{"compound": "rhombohedral Fe3Al3S4O4", "space_group": "R3m", "method": "PET-OMat-S (machine-learned potential)", "unit cell volume (hexagonal axes) [Å³]": 587.5, "number of formula units Z": 3, "volume per atom [Å³]": 13.99}
{"compound": "monoclinic Na2AcYS4", "space_group": "P2/m", "method": "r2SCAN+SOC", "unit cell volume [Å³]": 200.6, "number of atoms in the cell": 8, "volume per atom [Å³]": 25.08}
{"compound": "orthorhombic CdHg4Se3STe", "space_group": "C2221", "method": "HSEsol", "unit cell volume [Å³]": 1144, "number of formula units Z": 4}
{"compound": "tetragonal MgCd3Te4", "space_group": "I-42m", "method": "LDA", "unit cell volume [Å³]": 519.3, "number of formula units Z": 2}
{"compound": "trigonal titania (TiO2)", "space_group": "P3121", "method": "rigid-ion Morse (force field)", "unit cell volume [Å³]": 172.7, "number of formula units Z": 3}
{"compound": "trigonal SnSeO", "space_group": "P31", "method": "MACE-MPA-0+D3(BJ) (machine-learned potential)", "unit cell volume [Å³]": 221.0, "number of formula units Z": 3, "volume per atom [Å³]": 24.56}
{"compound": "NiIr3Zn4", "space_group": "Im-3m", "method": "r2SCAN", "unit cell volume (Z = 2) [Å³]": 210.6}
{"compound": "rhombohedral NaBe4Bi3", "space_group": "R-3m", "method": "PBEsol", "unit cell volume (hexagonal axes) [Å³]": 514.8, "number of formula units Z": 3}
{"compound": "triclinic PbSnW2O8", "space_group": "P1", "method": "r2SCAN+rVV10", "unit cell volume [Å³]": 176.6, "number of formula units Z": 1}
{"compound": "rutile VO2", "space_group": "P42/mnm", "method": "CHGNet 0.3.0 (machine-learned potential)", "remark": "doubtful: it relaxed to a cell whose proportions differ from the given one's by over 8%", "unit cell volume (6 atoms) [Å³]": 61.81}
{"compound": "KCN", "space_group": "C2/m", "method": "r2SCAN", "unit cell volume [Å³]": 518.6, "number of atoms in the cell": 24}
{"compound": "orthorhombic strontium thiogallate (SrGa2S4)", "space_group": "Fddd", "method": "PBEsol", "unit cell volume [Å³]": 5134, "number of atoms in the cell": 224}
{"compound": "orthorhombic ReSnS2Te2", "space_group": "Imm2", "method": "LAK", "unit cell volume [Å³]": 708.5, "number of formula units Z": 4, "volume per atom [Å³]": 29.52}
{"compound": "SnZrS3", "space_group": "Pnma", "method": "r2SCAN", "unit cell volume (Z = 4) [Å³]": 499.6}
{"compound": "hexagonal SrBe3O4", "space_group": "P-62c", "method": "r2SCAN+rVV10", "unit cell volume (16 atoms) [Å³]": 161.4}
{"compound": "hexagonal La3ScSb5", "space_group": "P63/mcm", "method": "r2SCAN+rVV10", "unit cell volume [Å³]": 512.3, "number of formula units Z": 2}